First-principles data

crystal  theory  result
tetragonal LaCuOSe(102)/cubic GaAs(100) heterointerface, lattice match 2  r²SCAN+rVV10 with HSE06 band edges  E_v(LaCuOSe) - E_v(GaAs) -0.656 eV; E_c(LaCuOSe) - E_c(GaAs) 0.662 eV
orthorhombic InS(100)/anosovite-type Ta3N5(001) heterointerface  r²SCAN+rVV10 with HSE06 band edges  E_v(InS) - E_v(Ta3N5) -1.85 eV; E_c(InS) - E_c(Ta3N5) -2.20 eV
cubic ZnSe(110)/orthorhombic InGaN2(100) [wurtzite (11-20)] heterointerface, lattice match 2  r²SCAN+rVV10 with HSE06 band edges  E_v(ZnSe) - E_v(InGaN2) 0.319 eV; E_c(ZnSe) - E_c(InGaN2) 1.07 eV
rhombohedral TlBiS2(0001)/hexagonal WS2(0001) heterointerface  r²SCAN+rVV10 with HSE06 band edges  E_v(TlBiS2) - E_v(WS2) 0.95 eV